DFT results

AlTiTaO6 in P42nm was studied in DFT-r2SCAN, where its ρ_calc equals 6.30 g/cm3, its energy relative to competing phases equals 25 meV atom⁻¹ and its cohesive energy Ec equals 6.90 eV atom⁻¹. amorphous Si66La34 oxide was studied in r2SCAN+rVV10 (remark: a learned potential made the glass), where its density d equals 3.90 g/cm3. niobium hafnium tantalum titanium oxide glass (Nb0.48Hf0.3Ta0.14Ti0.08O2.31) was studied in r2SCAN+rVV10 (remark: a learned potential made the glass), where its volumetric mass density equals 5.943 g/cm3, its elastic modulus equals 85.418 GPa, its mean coordination of the cations equals 5.775, its mean bond distance equals 1.999 Å and its formation energy relative to the pure elements equals -3.127 eV atom⁻¹. Within DFT-r2SCAN, non-crystalline Mo-Si-Ta (32 at.% Si and 18 at.% Ta, balance Mo) (remark: a learned potential made the glass) is found to have a density d of 9.65 g/cm3. CuCo2PdTe6 in P-31m, no. 162 was studied in DFT-r2SCAN, where its ρ_calc equals 7.96 g/cm3, its energy relative to competing phases equals 44 meV atom⁻¹, its cohesive energy Ec equals 3.28 eV atom⁻¹ and its N(EF) equals 0.34 per eV per atom. Pu2C3-type Th2C3 was studied in DFT-r2SCAN, where its ρ_calc equals 10.55 g/cm3, its energy relative to competing phases equals 23 meV atom⁻¹, its cohesive energy Ec equals 7.31 eV atom⁻¹ and its N(EF) equals 0.37 per eV per atom. Within r2SCAN+rVV10, Se-As-Ga-Ge glass (28 at.% As, 12 at.% Ga and 11 at.% Ge, balance Se) (remark: a learned potential made the glass) is found to have a volumetric mass density of 4.655 g/cm3, an elastic modulus of 26.828 GPa, an average coordination number of 2.860, a mean bond distance of 2.432 Å and a formation energy relative to the pure elements of -0.214 eV atom⁻¹. Within r2SCAN+U, Sr2HfTiO6 in P21/c, no. 14 is found to have a ρ_calc of 6.45 g/cm3 and an energy relative to competing phases of 10 meV atom⁻¹. cubic Na3Sb (+1.5% (001) biaxial strain) was studied in DFT-r2SCAN, where its ρ_calc equals 3.044 g/cm3, its average nearest-neighbor distance equals 3.234 Å, its d_min(Sb–first shell) equals 3.234 Å, its maximum first-shell bond length around antimony equals 3.234 Å and its lattice strain Δd/d0 of the (001) planes equals -1.965 %. Experiment gives unstrained Na3Sb (hexagonal, P63/mmc) a density of 2.68 g/cm³ (calculated from X-ray cell). Within r2SCAN+rVV10, Te-S-Ga glass (25 at.% S and 22 at.% Ga, balance Te) (remark: a learned potential made the glass; the alloy has partly unmixed) is found to have a density d of 4.89 g/cm3. Within DFT-r2SCAN, Ca2GaAlO5 in Ima2, no. 46 is found to have a ρ_calc of 4.11 g/cm3, an energy relative to competing phases of -2 meV atom⁻¹ and a cohesive energy Ec of 5.73 eV atom⁻¹. Sr4MnPdO8 in Cmmm, no. 65 was studied in r2SCAN+U, where its ρ_calc equals 5.69 g/cm3. Within DFT-r2SCAN, Na3AgTe in P63/m, no. 176 is found to have a ρ_calc of 3.457 g/cm3, an average nearest-neighbor distance of 2.895 Å, an a of 8.145 Å, a c of 5.092 Å and a ⟨d⟩ from the Na site to its 4 NNs of 3.188 Å. Within r2SCAN+U, K2CoO2 in P21/c, no. 14 is found to have a ρ_calc of 2.95 g/cm3 and an energy relative to competing phases of 7 meV atom⁻¹. KBaSeI in P4/mmm was studied in DFT-r2SCAN, where its ρ_calc equals 4.006 g/cm3, its average nearest-neighbor distance equals 3.358 Å, its a equals 4.749 Å, its c equals 7.026 Å and its ⟨d⟩ from the I site to its 6 NNs equals 3.410 Å. Ta-Hf-N glass (35 at.% Hf and 5 at.% N, balance Ta) was studied in DFT-r2SCAN (remark: a learned potential made the glass), where its volumetric mass density equals 14.837 g/cm3, its average coordination number equals 12.241, its mean bond distance equals 3.015 Å and its formation energy relative to the pure elements equals 0.034 eV atom⁻¹.